Simulation summary

Q: What does r2SCAN+rVV10 give for monoclinic Fe₂Tl₃Se₄ in C2/m?
A: The mean Bader charge (Tl) is 0.54 e, the mean Bader charge (Fe) is 0.89 e and the mean Bader charge (Se) is -0.85 e.

Q: What does r2SCAN+U+rVV10 give for Rb3Mn2PdCl9 in P-3m1?
A: The mean Bader charge (Rb) is 0.88 e, the mean Bader charge (Mn) is 1.47 e, the mean Bader charge (Pd) is 0.85 e and the mean Bader charge (Cl) is -0.72 e.

Task: estimate the r²SCAN result for tetragonal Ir₂RhMgB in P4/mmm.
Answer: mean Bader charge (Mg) 1.66 e, mean Bader charge (Rh) -0.33 e, mean Bader charge (Ir) -0.69 e and mean Bader charge (B) 0.06 e

Task: estimate the r2SCAN+U result for orthorhombic AlCuKF₆ in Pnma.
Answer: mean Bader charge (K) 0.92 e, mean Bader charge (Cu) 1.47 e, mean Bader charge (Al) 2.64 e and mean Bader charge (F) -0.84 e